1. In$_{4}$PAs$_{2}$Sb (I$\bar{4}$): PBEsol cell volume V 463.2 Å³, number of formula units Z 2, volume per atom 28.95 Å³
2. θ-TaN (P$\bar{6}$m2): PBEsol cell volume (2 atoms) 21.31 Å³
3. TaZrCN (P4/mmm): PET-OMat-S (machine-learned potential) conventional cell volume (4 atoms) 46.71 Å³, volume per atom 11.68 Å³
4. La$_{2}$Co$_{9}$Si (Immm): r²SCAN cell volume (24 atoms) 353.8 Å³
5. ordered RbMg$_{0.5}$Cd$_{0.5}$Bi (P$\bar{4}$m2): r2SCAN+rVV10 cell volume V (6 atoms) 211.0 Å³
6. HgGaAlTe$_{2}$Se$_{2}$ (C2): PBEsol unit cell volume (14 atoms) 399.0 Å³, volume per atom 28.50 Å³
7. ordered Sc$_{0.75}$In$_{0.25}$N (C2/m): PBEsol cell volume (16 atoms) 184.0 Å³
8. BiHg3Se4I (P63mc): r²SCAN cell volume (18 atoms) 562.9 Å³
9. dolomite-type BaB$_{2}$TiO$_{6}$: PET-MAD-S 1.6 (machine-learned potential) cell volume (hexagonal axes) 361.4 Å³, number of atoms in the cell 30
10. ordered RbPbAs$_{0.5}$P$_{0.5}$ (R3m): SevenNet-l3i5 (machine-learned potential) unit cell volume (hexagonal axes, 18 atoms) 661.8 Å³, volume per atom 36.77 Å³
11. YPdAu$_{4}$ (F$\bar{4}$3m): SevenNet-l3i5 (machine-learned potential) cell volume V 474.9 Å³, number of atoms in the cell 24
12. In$_{4}$SnSe$_{4}$ (Pa$\bar{3}$): PBEsol unit cell volume 2067 Å³, number of atoms in the cell 72, volume per atom 28.71 Å³
13. SrCaHf$_{2}$N$_{4}$ (P4mm): LDA volume of the conventional unit cell 124.0 Å³, number of formula units Z 1
14. MgRuIrSn (F$\bar{4}$3m): PET-OMat-S (machine-learned potential) unit cell volume (16 atoms) 254.8 Å³, volume per atom 15.93 Å³
15. ordered Cd$_{0.25}$Hg$_{0.375}$Zn$_{0.375}$S (P3m1): PBEsol volume of the conventional unit cell (16 atoms) 364.5 Å³, volume per atom 22.78 Å³
16. GaAlO$_{3}$ (Pm$\bar{3}$m): MACE-MPA-0 (machine-learned potential) cell volume (Z = 1) 51.13 Å³, volume per atom 10.23 Å³
17. Co4Pt4Ni (I4/mmm): SevenNet-0 (machine-learned potential) unit cell volume 235.9 Å³, number of atoms in the cell 18
18. A15 Nb3Sn (Pm-3n): r²SCAN unit cell volume (8 atoms) 149.3 Å³
19. NaHoF4 (P3): r2SCAN+rVV10 unit-cell volume (18 atoms) 208.6 Å³
20. Hf$_{3}$ZrMo$_{6}$Cr$_{2}$ (R3m): PBEsol unit cell volume (hexagonal axes) 605.0 Å³, number of formula units Z 3, volume per atom 16.81 Å³
21. NaLaTe$_{2}$ (P$\bar{3}$m1): PET-OMat-S (machine-learned potential) unit cell volume 143.4 Å³, number of formula units Z 1, volume per atom 35.85 Å³
22. Ca$_{4}$P$_{6}$N$_{12}$S (I$\bar{4}$3m): r²SCAN unit-cell volume (46 atoms) 650.0 Å³
23. CuAsS (P$\bar{3}$m1): HSE06 cell volume (6 atoms) 117.2 Å³, volume per atom 19.54 Å³
24. Sc5Sn3 (P63/mcm): PET-MAD (a learned potential that was trained on r2SCAN), at its own relaxed structure and not DFT's unit-cell volume 375.4 Å³, number of formula units Z 2